Computed values

At the r2SCAN+U level, CoSn2O5 in Cmcm (at 600 K) shows a cubic anharmonic force as a percentage of the harmonic force at classical thermal displacements of 20, a percentage contribution of four-phonon processes to the scattering of heat-carrying phonons of 18 and a percentage contribution of tunneling to thermal conductivity of 16. According to r2SCAN+rVV10, cerium sulfide iodide in Pbca, No. 61 (at T = 300 K) has a cubic anharmonic force as a percentage of the harmonic force at classical thermal displacements of 18, a percentage contribution of four-phonon processes to the scattering of heat-carrying phonons of 6 and a percentage contribution of tunneling to thermal conductivity of 13. At the r2SCAN+rVV10 level, Zr2SeS3 in C2/m (at 300 K) shows a cubic anharmonic force as a percentage of the harmonic force at classical thermal displacements of 18, a percentage contribution of four-phonon processes to the scattering of heat-carrying phonons of 9 and a percentage contribution of tunneling to thermal conductivity of 3. According to r2SCAN+rVV10, C₁₆H₆O₁₀Ti₂ in I4₁22, No. 98 (at T = 300 K) has a cubic anharmonic force as a percentage of the harmonic force at classical thermal displacements of 11. At the r2SCAN meta-GGA level, AlYGeO₅ in Pbam, No. 55 (at T = 300 K) shows a cubic anharmonic force as a percentage of the harmonic force at classical thermal displacements of 13, a percentage contribution of four-phonon processes to the scattering of heat-carrying phonons of 3 and a percentage contribution of tunneling to thermal conductivity of 6. According to r2SCAN+U, olivine cobalt orthosilicate (at T = 600 K) has a cubic anharmonic force as a percentage of the harmonic force at classical thermal displacements of 20, a percentage contribution of four-phonon processes to the scattering of heat-carrying phonons of 13 and a percentage contribution of tunneling to thermal conductivity of 21. According to r2SCAN+rVV10, Sr₄AsPBr₂ in P2/m, No. 10 (at T = 600 K) has a cubic anharmonic force as a percentage of the harmonic force at classical thermal displacements of 27, a percentage contribution of four-phonon processes to the scattering of heat-carrying phonons of 27 and a percentage contribution of tunneling to thermal conductivity of 16. According to r2SCAN+U, Ni₂Te₃O₈ in C2/c, No. 15 (at T = 300 K) has a cubic anharmonic force as a percentage of the harmonic force at classical thermal displacements of 15, a percentage contribution of four-phonon processes to the scattering of heat-carrying phonons of 6 and a percentage contribution of tunneling to thermal conductivity of 10. According to r2SCAN meta-GGA, MoCaN₃ in C2/m, No. 12 (at T = 300 K) has a cubic anharmonic force as a percentage of the harmonic force at classical thermal displacements of 15, a percentage contribution of four-phonon processes to the scattering of heat-carrying phonons of 8 and a percentage contribution of tunneling to thermal conductivity of 4. At the r2SCAN+rVV10 level, potassium thioarsenite in P2₁3, No. 198 (at T = 300 K) shows a cubic anharmonic force as a percentage of the harmonic force at classical thermal displacements of 25, a percentage contribution of four-phonon processes to the scattering of heat-carrying phonons of 17 and a percentage contribution of tunneling to thermal conductivity of 40. At the r2SCAN meta-GGA level, Sc2IrO6 in P42/mnm (at 300 K) shows a cubic anharmonic force as a percentage of the harmonic force at classical thermal displacements of 15, a percentage contribution of four-phonon processes to the scattering of heat-carrying phonons of 4 and a percentage contribution of tunneling to thermal conductivity of 3. According to r2SCAN meta-GGA, GaLiNa₂As₂ in Cmce, No. 64 (at T = 300 K) has a cubic anharmonic force as a percentage of the harmonic force at classical thermal displacements of 24, a percentage contribution of four-phonon processes to the scattering of heat-carrying phonons of 11 and a percentage contribution of tunneling to thermal conductivity of 9. According to r2SCAN meta-GGA, Cu3(AsO4)2 in P-1 (at 300 K) has a cubic anharmonic force as a percentage of the harmonic force at classical thermal displacements of 17, a percentage contribution of four-phonon processes to the scattering of heat-carrying phonons of 13 and a percentage contribution of tunneling to thermal conductivity of 4. According to r2SCAN meta-GGA, TaNdNaKO₅ in P4/nmm, No. 129 (at T = 300 K) has a cubic anharmonic force as a percentage of the harmonic force at classical thermal displacements of 16, a percentage contribution of four-phonon processes to the scattering of heat-carrying phonons of 12 and a percentage contribution of tunneling to thermal conductivity of 12. According to r2SCAN+U, CoSO₄F in P1̄, No. 2 (at T = 300 K) has a cubic anharmonic force as a percentage of the harmonic force at classical thermal displacements of 14, a percentage contribution of four-phonon processes to the scattering of heat-carrying phonons of 26 and a percentage contribution of tunneling to thermal conductivity of 11. At the r2SCAN meta-GGA level, B2 ruthenium monosilicide (at T = 300 K) shows a cubic anharmonic force as a percentage of the harmonic force at classical thermal displacements of 15, a percentage contribution of four-phonon processes to the scattering of heat-carrying phonons of 5 and a percentage contribution of tunneling to thermal conductivity of 1.